Calculated properties

NbMnLaCaO6 [Pc, monoclinic]
functional: r2SCAN+U
elastic stiffness constant C44: 50.2 GPa
elastic stiffness constant C55: 59.6 GPa
elastic stiffness constant C66: 34.6 GPa
elastic stiffness constant C15: -7.5 GPa
elastic stiffness constant C25: 4.4 GPa
elastic stiffness constant C35: 11.9 GPa

SmRu2Ge2 [I4/mmm]
functional: r2SCAN
D(E_F): 0.43 per eV per atom

Ga-Sn-Bi compound Ga2Sn2Bi [I4/mmm, tetragonal], (100)-oriented surface, film thickness 7.7 Å
functional: WC
vacuum work function: 4.00 eV

Ba-Ag-Ga compound BaAg6Ga2 [P4/mmm, tetragonal]
functional: r2SCAN
optical dielectric constant (real part, 633 nm): -13
imaginary dielectric function ε_2(633 nm): 17

lanthanum yttrium copper sulfide (LaYCu2S4) [P-3m1, trigonal], +1.5% (11-20) biaxial strain, out-of-plane dimension fixed
functional: PBEsol
lowest zone-centre optic mode frequency (negative when imaginary): 15.02 1/cm
average electronic part of the relative permittivity: 5.652
orientationally averaged refractive index in the long-wavelength limit: 2.377

Ir3Sn2Pb [R32]
functional: PET-OMAD-S (machine-learned potential)
polycrystalline shear modulus in the Voigt-Reuss-Hill approximation: 45.06 GPa
Hill-averaged Young's modulus: 123.2 GPa
Γ-point frequency of the computational cell's topmost phonon branch: 193.0 1/cm
excess enthalpy over a mechanical mixture of P63/mmc IrSn and P63/mmc IrPb: 5.549 meV atom⁻¹
isotropic Poisson ratio (VRH): 0.367
longitudinal wave speed c_L in a polycrystal: 3.859 km s⁻¹

Na3CrBO7P [P21/m, monoclinic]
functional: r2SCAN+U
absolute value of the nuclear quadrupole coupling constant of boron: 2.52 MHz
highest NQR transition frequency for B: 1.29 MHz
V_zz(P): 0.38 ×10²¹ V/m²
electric field gradient asymmetry η at the phosphorus nucleus: 0.19

In4ClF3 [R3, rhombohedral]
functional: r2SCAN+rVV10
volume: 22.9 Å3/atom